First-principles data

mercury indium sulfide thiospinel, temperature: 300
functional: PET-OMAD, anharmonic (SCPH), on a structure that the potential relaxed and DFT didn't
lowest static frequency in the superlattice at 300 K by SCPH in a learned potential: 30 cm⁻¹
static frequency of the softest mode that doubles the cell at 300 K by SCPH in a learned potential: 30 cm⁻¹
static frequency of the lowest optical mode at Γ, if it's polar, at 300 K by SCPH in a learned potential: 43 cm⁻¹
vibrational free energy at 300 K by SCPH in a learned potential: -26.0 meV per atom
temperature from which it is stable by SCPH in a learned potential: 0.0 K